trigonal Nd2O2Se in #164 by r²SCAN shifted to the HSE06 gap → n∞ 2.26, electronic part of the relative permittivity (εel) 5.09, 589 nm refractive index 2.34, long-wavelength refractive-index anisotropy 0.034, optical birefringence at 589 nm 0.035, Abbe number (νd) 22
HgSe in Pnma by r²SCAN+rVV10 shifted to the HSE06 gap → n∞ 3.13, electronic part of the relative permittivity (εel) 9.80, 589 nm refractive index 3.42, long-wavelength refractive-index anisotropy 0.638, optical birefringence at 589 nm 0.097, optical absorption edge at 1 μm⁻¹ (direct transitions only) 0.79 eV; vs experimental value: HgSe (F-43m): refractive index = 3.46 (at 589 nm); HgSe (zincblende, F-43m): electronic permittivity = 15.9